Calculated properties

Compound  Symmetry  Theory  Total magnetic moment per formula unit [Bohr magnetons]
BaPdAs  P213  r2SCAN+rVV10  0.00